CsTlBr2 (R-3m) by r2SCAN+rVV10 shifted to the HSE06 gap -> n(E ⊥ c) at 589 nm 1.92, refractive index for 589 nm light polarised parallel to the c-axis 1.90
RbNaTiBr6 (P312) by r2SCAN+rVV10 shifted to the HSE06 gap -> n(E ⊥ c) at 589 nm 2.04, refractive index for 589 nm light polarised parallel to the c-axis 2.03
LiBaHoS3 (Cmcm) by r2SCAN shifted to the HSE06 gap -> refractive index for 589 nm light polarised parallel to the a-axis 2.39, refractive index nb at 589 nm 2.32, refractive index for 589 nm light polarised parallel to the c-axis 2.34
Rb2Pd3HfS6 (Fmmm) by r2SCAN shifted to the HSE06 gap -> refractive index for 589 nm light polarised parallel to the a-axis 2.90, refractive index nb at 589 nm 2.58, refractive index for 589 nm light polarised parallel to the c-axis 2.83
Cr2AmF12 (P-1) by r2SCAN+U+rVV10 shifted to the HSE06 gap -> real part of the refractive index at 589 nm with the electric field 54° off the a axis 0.89, principal refractive index at 589 nm (axis inclined 37° to c) 1.27, real part of the refractive index at 589 nm with the electric field 39° off the a axis 2.01
NaB3O5 (Pna21) by r2SCAN shifted to the HSE06 gap -> refractive index for 589 nm light polarised parallel to the a-axis 1.57, refractive index nb at 589 nm 1.60, refractive index for 589 nm light polarised parallel to the c-axis 1.56 [expt.: NaB3O5 (phase not stated): refractive index 1.53 (at 589 nm, middle principal value), refractive index 1.583 (at 589 nm, greatest principal value)]
BaSr(CN2)Cl2 (Cm) by r2SCAN shifted to the HSE06 gap -> refractive index nb at 589 nm 1.69, principal refractive index at 589 nm (axis inclined 25° to c) 1.70, real part of the refractive index at 589 nm with the electric field 18° off the a axis 1.94
NaCaF3 (Pnma) by r2SCAN shifted to the HSE06 gap -> refractive index for 589 nm light polarised parallel to the a-axis 1.40, refractive index nb at 589 nm 1.39, refractive index for 589 nm light polarised parallel to the c-axis 1.40
Na3TcBr7 (Cm) by r2SCAN+rVV10 shifted to the HSE06 gap -> principal refractive index at 589 nm (axis inclined 16° to c) 2.18, refractive index nb at 589 nm 2.26, real part of the refractive index at 589 nm with the electric field 31° off the a axis 2.41
ZnNiFeO(PO4)2 (Pnma) by r2SCAN+U shifted to the HSE06 gap -> refractive index for 589 nm light polarised parallel to the a-axis 1.72, refractive index nb at 589 nm 1.35, refractive index for 589 nm light polarised parallel to the c-axis 1.48
K3Na3CrBr8 (C2/m) by r2SCAN+U+rVV10 shifted to the HSE06 gap -> n (λ = 589 nm, E nearly ⊥ bc) 1.65, refractive index nb at 589 nm 1.67, principal refractive index at 589 nm (axis inclined 5° to c) 1.67
RbUS4 (C2/c) by r2SCAN+rVV10 shifted to the HSE06 gap -> real part of the refractive index at 589 nm with the electric field 4° off the a axis 2.45, refractive index nb at 589 nm 2.61, refractive index (589 nm, nearly ⊥ ab plane) 2.87
NaPuH2Br8 (P-1) by r2SCAN+rVV10 shifted to the HSE06 gap -> 589 nm refractive index along an indicatrix axis inclined at 28° to b 1.80, real part of the refractive index at 589 nm with the electric field 41° off the a axis 2.35, principal refractive index at 589 nm (axis inclined 25° to c) 2.48
BNH3F3 (Pbca) by r2SCAN+rVV10 shifted to the HSE06 gap -> refractive index for 589 nm light polarised parallel to the a-axis 1.40, refractive index nb at 589 nm 1.39, refractive index for 589 nm light polarised parallel to the c-axis 1.40
Cu2In2Te3S (C2) by r2SCAN+rVV10 shifted to the HSE06 gap -> real part of the refractive index at 589 nm with the electric field 45° off the a axis 3.76, refractive index nb at 589 nm 3.88, principal refractive index at 589 nm (axis inclined 19° to c) 3.93
La2US5 (Pnma) by r2SCAN shifted to the HSE06 gap -> refractive index for 589 nm light polarised parallel to the a-axis 2.85, refractive index nb at 589 nm 2.87, refractive index for 589 nm light polarised parallel to the c-axis 2.97